r2SCAN+rVV10 gives monoclinic U2CdK2Se6 in C2/m, monoclinic an E above hull of 27 meV atom⁻¹, a cohesion energy of 4.25 eV atom⁻¹, a density of states at the Fermi level of 0.23 per eV per atom, a bare Sommerfeld coefficient of 6.1 mJ/(mol K²), a volumetric mass density of 5.58 g/cm^3 and a formation energy with SOC of -1.399 eV atom⁻¹.

PBEsol+DMFT predicts that tetragonal Rh2KP2 in I4/mmm, tetragonal has a linear specific heat coefficient γ of 3.565 mJ/(mol K²).